First-principles data

1. GaAlNa₂S₄ (I4̄): PBEsol static relative permittivity 8.3
2. Sn₂MnCdO₆ (R3): r2SCAN, with HSE06's ε∞ static relative permittivity 12.0
3. HfGa₂BaO₆ (R3̄): PBEsol static relative permittivity 18.1
4. BiSrO₂I (Cmcm): r2SCAN static relative permittivity 12.8
5. RhSiTe₃ (R3̄): r2SCAN and r2SCAN+rVV10 static relative permittivity 16.0
6. FeRbSe₂ (C2/c): r2SCAN+rVV10 and HSE06 static relative permittivity 7.8
7. calcium carbide (I4/mmm): r2SCAN static relative permittivity 9.3
8. GaPSe₂S₂ (P1): r2SCAN and r2SCAN+rVV10 static relative permittivity 8.7
9. zinc-blende cadmium telluride: PBE+D3 static relative permittivity 11.7; vs experiment: static permittivity 10.2 (zincblende, 300 K)
10. SnCs₂ClBr₅ (I4mm): PBEsol static relative permittivity 7.1
11. Al₃GaInN₅ (Imm2): PBEsol static relative permittivity 9.9
12. HfGe₂F₈ (C2/m): r2SCAN and r2SCAN+rVV10 static relative permittivity 59.3
13. MgBePN3 (Cm): PBEsol static relative permittivity 10.6
14. Ag5Ni2F12 (C2/m): r2SCAN+U and HSE06 static relative permittivity 8.6
15. Al4GaN3O3 (Pmm2): PBEsol static relative permittivity 7.4
16. LiCsTeCl₆ (P312), under an applied pressure of 2 GPa: PBEsol static relative permittivity 8.0